Computed values

* Er$_{5}$Ge$_{3}$C (P6$_{3}$/mcm, No. 193): DFT (r2SCAN) ε$_{2}$^inter(3 eV) 11, ε$_{2}$^inter(5 eV) 8.6
* CuPtTe4 (P2/m): r²SCAN+rVV10 ε$_{2}$^inter(3 eV) 7.4, ε$_{2}$^inter(5 eV) 5.5
* ordered Sr$_{0.5}$Ca$_{0.5}$AuBi (P-3m1, No. 164): r²SCAN+rVV10 ε$_{2}$^inter(0.5 eV) 7.8, ε$_{2}$^inter(0.75 eV) 11, ε$_{2}$^inter(1 eV) 9.6, ε$_{2}$^inter(1.25 eV) 8.5, ε$_{2}$^inter(1.5 eV) 14, ε$_{2}$^inter(2 eV) 28
* Y$_{2}$ZrSb$_{3}$ (I4/mmm, No. 139): r²SCAN+rVV10 ε$_{2}$^inter(0.5 eV) 14, ε$_{2}$^inter(0.75 eV) 9.8, ε$_{2}$^inter(1 eV) 11, ε$_{2}$^inter(1.25 eV) 9.6, ε$_{2}$^inter(1.5 eV) 9.3, ε$_{2}$^inter(2 eV) 12
* Ba$_{2}$LaAu$_{6}$ (P6/mmm, No. 191): DFT (r2SCAN) ε$_{2}$^inter(0.5 eV) 27, ε$_{2}$^inter(0.75 eV) 22, ε$_{2}$^inter(1 eV) 17, ε$_{2}$^inter(1.25 eV) 17, ε$_{2}$^inter(1.5 eV) 15, ε$_{2}$^inter(2 eV) 9.8
* BaCaN (R3m, No. 160): r²SCAN+rVV10 ε$_{2}$^inter(3 eV) 8.2, ε$_{2}$^inter(5 eV) 4.1
* HfNiPdSn (F-43m): DFT (r2SCAN) ε$_{2}$^inter(0.5 eV) 19, ε$_{2}$^inter(0.75 eV) 15, ε$_{2}$^inter(1 eV) 23, ε$_{2}$^inter(1.25 eV) 23, ε$_{2}$^inter(1.5 eV) 18, ε$_{2}$^inter(2 eV) 19
* Ba2ScSnO6 (Fm-3m): DFT (r2SCAN) ε$_{2}$^inter(3 eV) 0.02, ε$_{2}$^inter(5 eV) 0.00
* LaAuZn2Ga (Imm2): DFT (r2SCAN) ε$_{2}$^inter(0.5 eV) 62, ε$_{2}$^inter(0.75 eV) 49, ε$_{2}$^inter(1 eV) 33, ε$_{2}$^inter(1.25 eV) 23, ε$_{2}$^inter(1.5 eV) 17, ε$_{2}$^inter(2 eV) 16
* CoPt (P4/nmm, No. 129): DFT (r2SCAN) ε$_{2}$^inter(0.5 eV) 80, ε$_{2}$^inter(0.75 eV) 63, ε$_{2}$^inter(1 eV) 46, ε$_{2}$^inter(1.25 eV) 37, ε$_{2}$^inter(1.5 eV) 34, ε$_{2}$^inter(2 eV) 23
* LaCo3Si2 (Imma): DFT (r2SCAN) ε$_{2}$^inter(3 eV) 12, ε$_{2}$^inter(5 eV) 11
* MoRh$_{5}$Ga$_{4}$ (P4/mmm, No. 123): DFT (r2SCAN) ε$_{2}$^inter(3 eV) 16, ε$_{2}$^inter(5 eV) 6.6
* SrNi5P3 (Cmcm): DFT (r2SCAN) ε$_{2}$^inter(0.5 eV) 61, ε$_{2}$^inter(0.75 eV) 36, ε$_{2}$^inter(1 eV) 31, ε$_{2}$^inter(1.25 eV) 27, ε$_{2}$^inter(1.5 eV) 24, ε$_{2}$^inter(2 eV) 18
* Mg$_{3}$Ga (P6$_{3}$/mmc, No. 194): DFT (r2SCAN) ε$_{2}$^inter(3 eV) 7.4, ε$_{2}$^inter(5 eV) 1.2
* ordered Zr$_{0.8}$Ti$_{0.2}$ (Ibam, No. 72): DFT (r2SCAN) ε$_{2}$^inter(0.5 eV) 91, ε$_{2}$^inter(0.75 eV) 62, ε$_{2}$^inter(1 eV) 54, ε$_{2}$^inter(1.25 eV) 38, ε$_{2}$^inter(1.5 eV) 32, ε$_{2}$^inter(2 eV) 24
* NiZr$_{2}$Se$_{4}$ (Cm, No. 8): DFT (r2SCAN) ε$_{2}$^inter(0.5 eV) 3.7, ε$_{2}$^inter(0.75 eV) 6.2, ε$_{2}$^inter(1 eV) 16, ε$_{2}$^inter(1.25 eV) 18, ε$_{2}$^inter(1.5 eV) 15, ε$_{2}$^inter(2 eV) 9.8